Calculated properties

HSE06 predicts that KNaLaAg(BO3)2 in P2_1/c has a cell volume V (48 atoms) of 680.6 Å³. HSE06 predicts that La2AlPb in Amm2 has a cell volume V (Z = 2) of 252.8 Å³. SevenNet-l3i5 (machine-learned potential) predicts that Pt$_{3}$Pd$_{3}$CoMn in P$\bar{4}$m2 has a cell volume V (Z = 1) of 120.1 Å³. PET-OMAD-S (machine-learned potential) predicts that Sn$_{2}$La$_{2}$O$_{7}$ pyrochlore has a cell volume V (Z = 8) of 1236 Å³. r²SCAN gives Heusler alloy TiRu$_{2}$Ge a cell volume V of 220.3 Å³ and a number of atoms in the cell of 16. SevenNet-0 (machine-learned potential) gives LaWF6 in Fm-3m a cell volume V (Z = 4) of 697.6 Å³. mBEEF gives SnPb$_{2}$CaTe$_{2}$S$_{2}$ in P2/m a cell volume V (Z = 1) of 238.9 Å³ and a volume per atom of 29.86 Å³. r2SCAN+SOC gives Bi$_{2}$Ca$_{3}$NaH in Immm a cell volume V (14 atoms) of 372.8 Å³. r²SCAN gives NiCo$_{5}$MoTa in P4/mmm a cell volume V (8 atoms) of 92.47 Å³. PBEsol gives CdZn2O3 in Cm a cell volume V (24 atoms) of 317.1 Å³ and a volume per atom of 13.21 Å³. PET-MAD-S 1.6 (machine-learned potential) gives AuMg$_{3}$ in P6$_{3}$/mmc a cell volume V (Z = 2) of 158.9 Å³. HSE06 predicts that In$_{2}$Zn$_{5}$Te$_{8}$ in I$\bar{4}$m2 has a cell volume V (Z = 2) of 947.1 Å³ and a volume per atom of 31.57 Å³.